Computed values

r2SCAN meta-GGA predicts that Li₂SrCr₂Se₅ (P6₃/mmc) (remark: the magnetic order is undecided) has a magnetic moment per formula unit of 6.31 μB. r²SCAN+rVV10 predicts that NaLiMn₂Cl₆ (R3) (remark: another spin order may be lower) has a magnetic moment of 10.0 μB per formula unit. HSE06+D3 gives CuZn₂GaTe₄ (I-42m) a net magnetic moment per formula unit of 0.00 μB. r2SCAN meta-GGA predicts that SrIr₂SiAs (P4/nmm) has a total spin moment of 0.00 μB/formula unit. r2SCAN meta-GGA gives Cs₂Zn₅As₄ (Cmcm) a magnetic moment of 0.00 μB per formula unit. PBEsol+SOC gives Mn₂AsSb (P-6m2) a magnetic moment per formula unit of 6.61 μB. r2SCAN meta-GGA gives Co2Ni7 (P-31m) a magnetic moment of 8.76 μB/formula unit. AM05 predicts that Co₃Pt (I4/mmm) has a magnetic moment of 5.63 μB per formula unit. r²SCANh predicts that BaSc2(SO3)4 (P-1) has a magnetic moment of 0.00 μB/formula unit. r²SCAN+rVV10 predicts that WMoSe₂S₂ (P3m1) has a total spin moment of 0.00 μB/formula unit. HSE06 hybrid DFT predicts that C₄₉O (R3m) has a total magnetic moment per formula unit of 0.00 μB. r2SCAN meta-GGA gives K₄SnO₄ (P-1) a magnetic moment per formula unit of 0.00 μB. r2SCAN meta-GGA gives CaBi₂Nb₂O₉ (Cmc2₁) a total spin moment of 0.00 μB per formula unit. DFT (PBE) gives Ti₆Fe₇Ga₈Al₈ (Fm-3m) (remark: another spin order may be lower) a magnetic moment of 3.68 μB per formula unit. r2SCAN meta-GGA predicts that Y₅Rh₂Sn (I4/mcm) has a net moment per formula unit of 0.00 μB. r²SCAN+rVV10 predicts that Cs2Mo3S3 (P-6m2) has a total spin moment per formula unit of 0.00 μB.